Simulation summary

With r²SCAN, we obtain for Chevrel-phase PrMo6S8 a bulk elastic modulus of 91 GPa. With BLYP, we obtain for Hf2SnC MAX phase [P63/mmc] a bulk elastic modulus of 123 GPa. Experiment gives it a bulk modulus of 169 GPa (MAX phase).